DFT results

r2SCAN+rVV10 run on USeBr (space group P-1, No. 2) finished: average volume per atom = 30.3 A^3/atom
r2SCAN+rVV10 run on YAgTe2 (space group Amm2, No. 38) finished: average volume per atom = 28.0 A^3/atom
DFT (r2SCAN) run on Er6Ni2Ga (space group Immm, No. 71) finished: average volume per atom = 23.4 A^3/atom
DFT (r2SCAN) run on V2WMn3 (space group P4/mmm, No. 123) finished: average volume per atom = 13.3 A^3/atom